Calculated properties

At the GGA-PBEsol level, InGaSbAs [Cm] shows a cell volume V (16 atoms) of 454.6 Å³. According to r2SCAN+rVV10, LiSeH·H2O [C2/m] has a cell volume V of 301.7 Å³ and a number of atoms in the cell of 24. According to r²SCAN, Cu5Pt3Ni6 [Cm] (remark: doubtful) has a cell volume V (Z = 2) of 337.3 Å³ and a volume per atom of 12.05 Å³. At the BEEF-vdW level, Pt8SnGe [C2/m] shows a cell volume V of 355.5 Å³ and a number of formula units Z of 2. At the r2SCAN0 level, Sr3Y8CrF32 [Pm] shows a cell volume V (44 atoms) of 566.3 Å³ and a volume per atom of 12.87 Å³. At the PET-OMAD-S (machine-learned potential) level, NaAgS [F-43m] shows a cell volume V of 238.6 Å³ and a number of formula units Z of 4. At the PET-MAD-S 1.6 (machine-learned potential) level, Zn2SeTe [R3m] shows a cell volume V (hexagonal axes) of 307.0 Å³, a number of formula units Z of 3 and a volume per atom of 25.58 Å³. At the GGA-PBEsol level, Mg8Bi [I4/mmm] shows a cell volume V of 419.6 Å³ and a number of atoms in the cell of 18. At the PET-OMAD-S (machine-learned potential) level, Ni6SiGe [I4/mmm] shows a cell volume V (16 atoms) of 170.1 Å³. At the HSE level, Rb2KInI3Br [Pm] shows a cell volume V (Z = 1) of 369.2 Å³ and a volume per atom of 46.16 Å³. According to vdW-DF-C09, LuHBr2 [P63/mmc] has a cell volume V (8 atoms) of 161.9 Å³ and a volume per atom of 20.23 Å³. According to r²SCAN, ScZr3C2 [R-3m] has a cell volume V (hexagonal axes) of 627.5 Å³ and a number of formula units Z of 6. At the r2SCAN+rVV10 level, Ba2Au2BiSb [P-6m2] shows a cell volume V of 188.8 Å³ and a number of formula units Z of 1. According to r²SCAN, ZrTi2Nb2N5 [I4mm] has a cell volume V (Z = 2) of 211.8 Å³. According to GGA-PBEsol, LiAg2H6 [P321] has a cell volume V of 79.98 Å³ and a number of atoms in the cell of 9. At the r2SCAN+SOC level, CsRbCd2SbAs [Imm2] shows a cell volume V of 808.0 Å³, a number of formula units Z of 4 and a volume per atom of 33.66 Å³.